{"compound": "IrPtAgO6", "space_group": "P-31c, #163", "system": "T = 600 K", "method": "DFT-r2SCAN", "frequency at 50% cumulative lattice thermal conductivity [cm^-1]": 62, "frequency at 90% cumulative lattice thermal conductivity [cm^-1]": 144}
{"compound": "Cs2GeBrCl4I", "space_group": "I4mm, #107", "method": "DFT-r2SCAN", "formation enthalpy [eV per atom]": -1.50}
{"compound": "CrPS4", "space_group": "P-1, #2", "method": "r2SCAN+rVV10", "conduction-band effective mass at 4° from the a axis [mₑ]": 1.0, "m_e* at 4° from b [mₑ]": 6.2}
{"compound": "Fr2GaAlSe4", "space_group": "C2", "method": "r2SCAN+rVV10", "electric field gradient (EFG) V_zz at gallium nuclei [×10²¹ V/m²]": -1.08, "asymmetry parameter of the electric field gradient at Ga": 0.12, "absolute value of eQV_zz/h at the gallium nucleus [MHz]": 4.49, "maximum gallium nuclear quadrupole resonance (NQR) frequency [MHz]": 2.25, "electric field gradient (EFG) V_zz at aluminum nuclei [×10²¹ V/m²]": -0.26, "asymmetry parameter of the electric field gradient at Al": 0.21}